DFT results

Calculations on Gd3MgO [Pm-3m] with r2SCAN yield a first-stage gravimetric Mg uptake capacity of 6.3 %.